Task: estimate the r²SCAN+rVV10 result for hexagonal La2Al2I (#194).
Answer: Im ε_inter at ħω = 3 eV 8.2 and Im ε_inter at ħω = 5 eV 7.6

Task: estimate the DFT (r2SCAN) result for tetragonal Mg4PdIn3 (#123).
Answer: Im ε_inter at ħω = 3 eV 7.5 and Im ε_inter at ħω = 5 eV 2.3

Q: What does DFT (r2SCAN) give for trigonal BaCa3Pd8 (#156)?
A: The Im ε_inter at ħω = 0.5 eV is 27, the Im ε_inter at ħω = 0.75 eV is 33, the Im ε_inter at ħω = 1 eV is 37, the Im ε_inter at ħω = 1.25 eV is 32, the Im ε_inter at ħω = 1.5 eV is 25 and the Im ε_inter at ħω = 2 eV is 19.

Q: What does DFT (r2SCAN) give for cubic K6Hg2O (#225)?
A: The Im ε_inter at ħω = 0.5 eV is 40, the Im ε_inter at ħω = 0.75 eV is 19, the Im ε_inter at ħω = 1 eV is 8.0, the Im ε_inter at ħω = 1.25 eV is 7.7, the Im ε_inter at ħω = 1.5 eV is 5.0 and the Im ε_inter at ħω = 2 eV is 1.4.

Q: What does DFT (r2SCAN) give for CePt3B (P4mm)?
A: The Im ε_inter at ħω = 0.5 eV is 33, the Im ε_inter at ħω = 0.75 eV is 25, the Im ε_inter at ħω = 1 eV is 30, the Im ε_inter at ħω = 1.25 eV is 34, the Im ε_inter at ħω = 1.5 eV is 30 and the Im ε_inter at ħω = 2 eV is 32.

Q: What does DFT (r2SCAN) give for TiMo2 (Fmmm)?
A: The Im ε_inter at ħω = 3 eV is 20 and the Im ε_inter at ħω = 5 eV is 16.

Q: What does DFT (r2SCAN) give for monoclinic Sc3AuGe3 (#12)?
A: The Im ε_inter at ħω = 0.5 eV is 63, the Im ε_inter at ħω = 0.75 eV is 53, the Im ε_inter at ħω = 1 eV is 26, the Im ε_inter at ħω = 1.25 eV is 17, the Im ε_inter at ħω = 1.5 eV is 16 and the Im ε_inter at ħω = 2 eV is 18.

Task: estimate the DFT (r2SCAN) result for cubic Pd3Ga7 (#229).
Answer: Im ε_inter at ħω = 0.5 eV 38, Im ε_inter at ħω = 0.75 eV 36, Im ε_inter at ħω = 1 eV 31, Im ε_inter at ħω = 1.25 eV 42, Im ε_inter at ħω = 1.5 eV 35 and Im ε_inter at ħω = 2 eV 28

Task: estimate the DFT (r2SCAN) result for tetragonal V2NiRh (#139).
Answer: Im ε_inter at ħω = 0.5 eV 40, Im ε_inter at ħω = 0.75 eV 36, Im ε_inter at ħω = 1 eV 40, Im ε_inter at ħω = 1.25 eV 45, Im ε_inter at ħω = 1.5 eV 51 and Im ε_inter at ħω = 2 eV 39

Q: What does DFT (r2SCAN) give for Rh4Ir5 (I4/mmm)?
A: The Im ε_inter at ħω = 0.5 eV is 169, the Im ε_inter at ħω = 0.75 eV is 79, the Im ε_inter at ħω = 1 eV is 58, the Im ε_inter at ħω = 1.25 eV is 48, the Im ε_inter at ħω = 1.5 eV is 44 and the Im ε_inter at ħω = 2 eV is 38.

Task: estimate the r²SCAN+rVV10 result for tetragonal Sr2Ge2Bi (#127).
Answer: Im ε_inter at ħω = 3 eV 8.6 and Im ε_inter at ħω = 5 eV 4.8

Q: What does DFT (r2SCAN) give for orthorhombic Mg2Rh3In3 (#71)?
A: The Im ε_inter at ħω = 3 eV is 9.8 and the Im ε_inter at ħω = 5 eV is 8.3.

Task: estimate the DFT (r2SCAN) result for L13 Pt3Cu.
Answer: Im ε_inter at ħω = 3 eV 9.2 and Im ε_inter at ħω = 5 eV 4.8

Task: estimate the DFT (r2SCAN) result for trigonal Ta4W5 (#164).
Answer: Im ε_inter at ħω = 0.5 eV 50, Im ε_inter at ħω = 0.75 eV 30, Im ε_inter at ħω = 1 eV 27, Im ε_inter at ħω = 1.25 eV 25, Im ε_inter at ħω = 1.5 eV 23 and Im ε_inter at ħω = 2 eV 22

Q: What does DFT (r2SCAN) give for tetragonal Hf3Pd2Zn (#99)?
A: The Im ε_inter at ħω = 3 eV is 15 and the Im ε_inter at ħω = 5 eV is 9.9.

Task: estimate the r²SCAN+rVV10 result for monoclinic Ca3Mg2Sb4 (#12).
Answer: Im ε_inter at ħω = 3 eV 16 and Im ε_inter at ħω = 5 eV 8.4

Q: What does DFT (r2SCAN) give for orthorhombic NbWNi6 (#25)?
A: The Im ε_inter at ħω = 3 eV is 30 and the Im ε_inter at ħω = 5 eV is 11.

Q: What does r²SCAN+rVV10 give for Y5SbTe5 (C2/m)?
A: The Im ε_inter at ħω = 3 eV is 7.8 and the Im ε_inter at ħω = 5 eV is 8.7.

Task: estimate the DFT (r2SCAN) result for tetragonal Er2Ni2In (#127).
Answer: Im ε_inter at ħω = 3 eV 12 and Im ε_inter at ħω = 5 eV 6.7

Task: estimate the r²SCAN+rVV10 result for tetragonal V3S2 (#139).
Answer: Im ε_inter at ħω = 0.5 eV 23, Im ε_inter at ħω = 0.75 eV 31, Im ε_inter at ħω = 1 eV 31, Im ε_inter at ħω = 1.25 eV 24, Im ε_inter at ħω = 1.5 eV 18 and Im ε_inter at ħω = 2 eV 14

Q: What does DFT (r2SCAN) give for monoclinic Ba3Pt2Sn4 (#12)?
A: The Im ε_inter at ħω = 0.5 eV is 37, the Im ε_inter at ħω = 0.75 eV is 32, the Im ε_inter at ħω = 1 eV is 28, the Im ε_inter at ħω = 1.25 eV is 18, the Im ε_inter at ħω = 1.5 eV is 14 and the Im ε_inter at ħω = 2 eV is 13.

Task: estimate the DFT (r2SCAN) result for rhombohedral CaLa2Ag9 (#166).
Answer: Im ε_inter at ħω = 0.5 eV 111, Im ε_inter at ħω = 0.75 eV 68, Im ε_inter at ħω = 1 eV 44, Im ε_inter at ħω = 1.25 eV 36, Im ε_inter at ħω = 1.5 eV 24 and Im ε_inter at ħω = 2 eV 12

Task: estimate the DFT (r2SCAN) result for tetragonal TaV2Ru3 (#123).
Answer: Im ε_inter at ħω = 3 eV 31 and Im ε_inter at ħω = 5 eV 14

Q: What does DFT (r2SCAN) give for monoclinic Ag6Te2Se (#12)?
A: The Im ε_inter at ħω = 0.5 eV is 4.9, the Im ε_inter at ħω = 0.75 eV is 4.4, the Im ε_inter at ħω = 1 eV is 5.3, the Im ε_inter at ħω = 1.25 eV is 9.2, the Im ε_inter at ħω = 1.5 eV is 12 and the Im ε_inter at ħω = 2 eV is 8.8.